First-principles data

orthorhombic Ta$_{2}$W [Fmmm] was studied in PET-OMAD-S (machine-learned potential), where its cell volume (12 atoms) equals 202.9 Å³ and its volume per atom equals 16.91 Å³.